Computed values

Ir2Zn (P-3m1) / DFT-r2SCAN / states at the Fermi level 0.67 per eV per atom
Li2Cu2NpSe4 (C2/m) / DFT-r2SCAN / volume 21.0 Å³ per atom
TiMo2Si2C5 (R3m), (0001) in-plane biaxial strain of -1% / DFT-r2SCAN / lowest optical phonon at the zone centre (negative if imaginary) 52.74 cm⁻¹
C6H13Cl3CoN2 (P2_1) / DFT-HSE06 / calculated least direct gap 4.73 eV
K2NpSnBr8 (P2/m) / r2SCAN+U / volume 38.8 Å³ per atom
LaAgOTe (P4/nmm), holes / HSE06+SOC / highest power factor over relaxation time (300 K) 3.5 ×10¹⁰ W/(m K² s) / highest power factor over relaxation time (600 K) 13 ×10¹⁰ W/(m K² s) / highest power factor over relaxation time (900 K) 25 ×10¹⁰ W/(m K² s)
K3Ho3ZrS8 (R-3m) / r2SCAN+rVV10 (remark: 4f levels left out) / energy above hull 0.0 meV/atom / density 4.06 g/cm³
InSbSe2 (R-3m), calculated at 300 K / r2SCAN+rVV10 (remark: metallic, and in good metals electrons carry most of the heat; the lattice part leaves out scattering by electrons, so may be too high) / lattice thermal conductivity 1.1 W/(m K) / isotopically pure lattice thermal conductivity 1.1 W/(m K) / lattice thermal conductivity in 100 nm grains 1.1 W/(m K) / lattice thermal diffusivity 0.75 mm²/s / isochoric heat capacity 1.53 MJ/(m³ K) / heat capacity weighted anharmonic linewidth percent of frequency 7.6
FrSbBrF3 (P-1) / DFT-r2SCAN / electron mass (at 14° from a) 0.67 m_e / electron mass (at 17° from the normal to the ac plane) 0.99 m_e / electron mass (at 15° from the normal to the ab plane) 3.1 m_e
ordered Sr0.5Ca0.5O (R-3m) / DFT-r2SCAN / shear modulus 67.7 GPa / Young's modulus 167 GPa / Poisson ratio 0.23 / density 4.30 g/cm³ / hydrostatic bulk modulus 104 GPa / universal anisotropy index 0.02
CaPd2F6 (C2/c) / r2SCAN+SOC (remark: The undoped crystal's own electrons and holes change the coefficient by 10 μV/K or more up to 10¹⁹ per cm³ at 900 K, and the second set's often at heavier doping and lower temperature too. Those values hang on the gap, and on giving electrons and holes the same relaxation time. r2SCAN usually makes a gap too narrow. HSE06 gives these bands a gap of 2.71 eV) / undoped conductivity over relaxation time (600 K) 0.0012 ×10¹⁸ per Ω m s / undoped conductivity over relaxation time (900 K) 0.040 ×10¹⁸ per Ω m s
SrTiPt (P4/nmm) / DFT-r2SCAN / density of states within about 0.2 eV of the Fermi level 0.955 states/eV per atom / Drude plasma energy (mean over directions) 3.357 eV / Drude plasma energy (in the basal plane) 3.988 eV / Drude plasma energy (along c) 1.414 eV / resistivity times mean free path, ρλ (mean over directions) 16.49 10⁻¹⁶ Ω m² / resistivity times mean free path, ρλ (in the basal plane) 11.61 10⁻¹⁶ Ω m²
RbHS (P21/m), (010) surface, 20.2 Å film / DFT-r2SCAN / surface energy 0.22 J/m²
SrCaZr2O6 (P4/mmm) / rigid-ion Morse (force field) / volume 14.2 Å³ per atom
La2AuSb4 (P-4m2) / r2SCAN+rVV10 / states at the Fermi level 0.43 per eV per atom
MgSc4Co5 (P4/mmm) / DFT-r2SCAN / formation energy -0.15 eV per atom
Hf5SnGe2 (I4/mcm) / DFT-r2SCAN / electrons per atom (filled shells, Ge 4s) 1.3 / band centre from the Fermi level (filled shells, Ge 4s) -9.18 eV / electrons per atom (filled shells, Ge 4p) 3.0 / band centre from the Fermi level (filled shells, Ge 4p) -3.16 eV
tetragonal Mo5Si3 (I4/mcm), dilute Mg solute / DFT-r2SCAN (remark: it replaces Mo; with a chemical potential of -0.31 eV for the replaced atom) / heat of solution from its element 0.63 eV
a-Al25Hf12.5O62.5, As at the Al position / DFT-HSE06 (remark: this method missed its lab check; a learned potential made the glass) / standard deviation over sites of the vertical level above valence band (charge +2 to +1) 0.33 eV / standard deviation over sites of the vertical level above valence band (charge +1 to +2) 0.45 eV / standard deviation over sites of the vertical level above valence band (charge +1 to 0) 0.41 eV / standard deviation over sites of the vertical level above valence band (charge 0 to +1) 0.06 eV / standard deviation over sites of the vertical level above valence band (charge -1 to 0) 0.24 eV
V6AlSb (Pm-3) / DFT-r2SCAN / magnetisation 0.18 T / spin polarisation at Fermi level -61 %
Ta2CoNiIr2Zn2 (P-4m2) / DFT-r2SCAN / quadrupole coupling size (Zn) 0.481 MHz / highest NQR line (Zn) 0.136 MHz
CaNi4Au8 (C2/m), Pt at the Au position (14-fold site), 1 out of 16 / DFT-PBEsol / substitution energy 0.08 eV
CaTi4O9 (P4/n), electrons / HSE06+SOC / Seebeck coefficient at 300 K (doping 1e+18 per cm³) -611 μV/K / Seebeck coefficient at 300 K (doping 1e+19 per cm³) -413 μV/K / Seebeck coefficient at 300 K (doping 1e+20 per cm³) -219 μV/K / Seebeck coefficient at 300 K (doping 1e+21 per cm³) -51 μV/K
KBi2CuS4 (Cmc2_1) / DFT-r2SCAN / highest phonon frequency 298 cm-1 / highest longitudinal phonon frequency at gamma 279 cm-1 / mean phonon frequency 141 cm-1 / Debye temperature of the mean phonon frequency 270 K / widest phonon gap 0 cm-1 / zero point energy 26.2 meV/atom